First-principles data

According to HSE06 hybrid DFT, ordered AlP$_{0.25}$As$_{0.25}$Sb$_{0.5}$ (space group #8) (+3% axial strain along [001] at fixed cross-section) has a calculated direct gap E$_{g}$,dir of 1.641 eV, a m$_{h}$* (harmonic average over directions) of 0.266 mₑ, a ΔE vs. the undeformed cell of 8.544 meV per atom and a σ$_{uniaxial}$ (tensile > 0) of 3.599 GPa.
At the DD-RSH-CAM+SOC level, t-zirconium(IV) oxide (shear strain of +4.5% between the [100] and [001] directions) shows a calculated direct gap E$_{g}$,dir of 6.918 eV. When ZrO2 (tetragonal, P42/nmc) is measured, the smallest direct gap is 5.87 eV (film, nanostructure, 5 nm layers in Al2O3 nanolaminate, Al2O3 absorption subtracted, optical transmission and reflection).
According to HSE06+D3, ClI (space group #14) has a calculated direct gap E$_{g}$,dir of 2.483 eV.
According to DFT-LDA, the (010) surface plane of alpha-ruthenium tetraphosphide (space group #14) (9.3 Å slab) has a calculated direct gap E$_{g}$,dir of 0.351 eV. In the lab, bulk RuP4 (r, CdP4 type, P21/c) shows a band gap of 0.38 eV (powder, 300 to 500 K, thermal gap, twice the resistivity activation energy, resistivity vs temperature).
At the HSE06 hybrid DFT level, H$_{2}$Ba$_{2}$SOI$_{2}$ (space group #8) (at the lattice parameters of H$_{2}$Pb$_{2}$SOI$_{2}$) shows a calculated direct gap E$_{g}$,dir of 3.812 eV.
According to GW (G0W0@r²SCAN), Al$_{2}$Ga$_{3}$BAs$_{6}$ (space group #156) has a calculated direct gap E$_{g}$,dir of 0.727 eV.
At the r2SCAN meta-GGA level, RbCu2I3 (space group Pnma) shows a calculated direct gap E$_{g}$,dir of 2.612 eV.
At the HSE06 hybrid DFT level, a freestanding sheet of TlCaSCl shows a calculated direct gap E$_{g}$,dir of 4.018 eV.